Simulation summary

Task: estimate the HSE06+BSE result for CaGeI4 (space group C2/m).
Answer: RI at 589 nm (incl. excitons) 2.761

Q: What does HSE06+BSE give for Cs<sub>2</sub>H<sub>6</sub>IrRb (space group Fm-3m)?
A: The RI at 589 nm (incl. excitons) is 2.070.

Q: What does HSE06+BSE give for CsLiBr2 (space group Immm)?
A: The RI at 589 nm (incl. excitons) is 1.853.